DFT results

We ran hybrid DFT (HSE06) on CoPdNi$_{4}$ (Cmmm, #65) (remark: doubtful: the cell isn't fully relaxed; another spin order may be lower) and found that its total spin moment is 5.93 μB per formula unit.

When MnSnTe3 (R3) is calculated with hybrid DFT (HSE06) (remark: another spin order may be lower), the net magnetisation per formula unit is 3.68 μ_B.